rev-vdW-DF2 run on S (P-1, #2), at 1 GPa finished: unit-cell edge length a = 5.236 Å, b = 9.510 Å, c = 14.09 Å, crystal density = 2.212 g/cm^3, mean nearest-neighbour distance = 2.067 Å; vs experiment: S (orthorhombic, Fddd) at ambient pressure: density = 2.09 g/cm³ (293 K)
r2SCAN+rVV10 run on Nb3Au(110)/SrSn(010) finished: work of interfacial separation = 1.85 J/m2, smallest cross-interface atomic separation = 2.85 Å, V_CPD = 2.07 eV
r²SCAN run on chromium uranium oxide (Cr2UO6) (P-31m, #162) finished: spin-spiral stabilization energy relative to the most stable collinear configuration = 0.0 meV per magnetic atom, spin-spiral twist rate q = 0 ° per nm, canting angle from collinear alignment of the spin spiral's closest spins that rotate relative to each other = 0.00 °
LC-ωPBE run on Al4P3Sb (Amm2) finished: mean atomic volume = 21.9 Å³/atom
r²SCAN run on 4H-Cu finished: shear modulus = 55.7 GPa, Young's modulus = 150 GPa, Poisson's ratio = 0.35, crystal density = 9.22 g/cm^3, hydrostatic bulk modulus = 163 GPa, elastic anisotropy (universal index) = 0.35; vs experiment: Cu (Fm-3m): shear modulus = 47 GPa (298 K), Poisson's ratio = 0.35 (annealed), density = 8940 kg/m³ (annealed); Cu (phase not stated): Young's modulus = 117 GPa (polycrystal, 75 K, 99.98% Cu), bulk modulus = 141 GPa (80 K, isothermal)
r²SCAN run on Mg3ReH7 (P63/mmc), (10-10) surface, ending in Mg2H3 over 4 H finished: surface formation energy = 0.50 J/m2
r²SCAN run on LaMgIrZn2 intermetallic (Imm2, #44) finished: interband ε_2 at 3 eV = 13, interband ε_2 at 5 eV = 5.8
r²SCAN run on Sr3SiO5 (P4/ncc, #130) finished: 3p orbital population per Si atom (occupied states) = 0.9, band center ε_3p − E_VBM of occupied Si states = -4.37 eV, 2p orbital population per O atom (occupied states) = 5.3, band center ε_2p − E_VBM of occupied O states = -2.36 eV
r2SCAN+rVV10 run on Sr2AuIn3 (Cm) finished: crystal density = 7.19 g/cm^3, formation energy with respect to competing phases = 21 meV per atom, atomization energy per atom = 3.26 eV per atom, D(E_F) = 0.48 per eV per atom
r2SCAN+rVV10 run on C30H30Gd2N2O16 (P-1, #2) finished: effective mass of electrons = 30.00 m_e
r²SCAN run on barium strontium niobium oxide (BaSrNb4O12) (P4/mmm, #123) finished: energy spacing of the two uppermost valence bands = 0.00 eV
r²SCAN run on half-Heusler HoAuPb, (100) slab, outermost layer a half layer of Au, subsurface HoPb finished: out-of-plane displacement of outer gold atoms (positive away from the slab centre) = -0.51 Å
r2SCAN+SOC run on Sc3Rh4Ga intermetallic (R-3m, #166), Cu_Rh center (8-fold site), sublattice concentration 1/16 finished: density of states within about 0.4 eV of the Fermi energy = 0.385 states/eV per atom
r2SCAN+rVV10 run on C3H5N5 (P2_1/c, #14) finished: elastic stiffness constant C11 = 22.6 GPa, elastic stiffness constant C12 = 6.3 GPa, elastic stiffness constant C13 = 6.5 GPa, elastic stiffness constant C22 = 32.4 GPa, elastic stiffness constant C23 = 14.3 GPa, elastic stiffness constant C33 = 42.1 GPa
PET-OMAD-S+D3(BJ) (machine-learned potential) run on AlGeS3 (P-31m, #162) finished: lowest ω_opt(Γ) (< 0 if imaginary) = 104.8 cm-1
r2SCAN+rVV10 run on KAgMgS2 (P2/c) finished: average volume of potassium atoms by Bader partitioning = 22.9 Å^3, average volume of silver atoms by Bader partitioning = 23.9 Å^3, average volume of magnesium atoms by Bader partitioning = 6.0 Å^3, average volume of sulfur atoms by Bader partitioning = 34.9 Å^3